DFT-r2SCAN predicts that orthorhombic NiSbAs (space group Pmn21, No. 31) has a stiffness matrix element C44 of 74.8 GPa, a stiffness matrix element C55 of 45.8 GPa and a stiffness matrix element C66 of 67.0 GPa.
DFT-r2SCAN gives orthorhombic La3Ni4Si4 (space group Immm, No. 71) a dNN(Ni–Si) of 2.34 Å and a dNN(La–Ni) of 3.09 Å.
optPBE-vdW predicts that tetragonal ZrTi2MoGe2 (space group P4mm, No. 99) has a density of states N(E) averaged over approximately EF ± 0.2 eV of 0.675 states/eV per atom.
DFT-r2SCAN gives cubic NiCo5Te8 (space group F-43m, No. 216) an electronic density of states N(EF) with SO coupling of 0.40 per eV per atom.
r2SCAN+rVV10 predicts that SrO(100) grown on Bi12SiO20(100) has a work of separation W_sep of 0.831 J m-2, a shortest nearest-neighbor distance across the interface of 2.20 Å and an interface dipole Δ of -1.50 eV.
DFT-HSE06 gives hexagonal LaHfGe3(11-20) (space group P63/mmc, No. 194) (film thickness 12.8 Å) a calculated bandgap energy of 0.00 eV.
r2SCAN with HSE06 band edges gives fluorine replacing oxygen in monoclinic Cs5BiMo4O16 (space group C2/c, No. 15) (at (0.2, 0.44, 0.49), Wyckoff 8f, defect E_form minimized over allowed chemical potentials) a ΔHf (EF = E_VBM + Eg/2) of 0.19 eV.
r2SCAN and r2SCAN+rVV10 gives MgCdTe2 (space group P-4m2) a refractive index n⊥ for polarisation normal to c of 2.464 and a n (E ∥ c) of 2.448.
r2SCAN+rVV10 gives CaY4Bi5 (space group Immm) an interband ε2 averaged over 800–2500 nm of 14.
r2SCAN+U+rVV10 predicts that trigonal Co3Si2O5(OH)4 (space group P31m, No. 157) has a cobalt 3d occupation number per atom of 7.2, a centre of gravity of the occupied Co 3d states with respect to the top of the valence band of -2.31 eV, a hydrogen 1s occupation number per atom of 0.3, a centre of gravity of the occupied H 1s states with respect to the top of the valence band of -7.10 eV, a silicon 3p occupation number per atom of 0.9 and a centre of gravity of the occupied Si 3p states with respect to the top of the valence band of -6.80 eV.
DFT-r2SCAN predicts that CsSbBr6 (space group C2/m) has a r2SCAN Eg w/o SOC of 0.91 eV.
PBEsol+DMFT predicts that monoclinic PdAgF4 (space group C2/m, No. 12) has a maximum long-time d-shell magnetic moment in the paramagnetic phase of 1.578 μB and a maximum short-time (τ = 0) d-shell moment of 1.718 μB.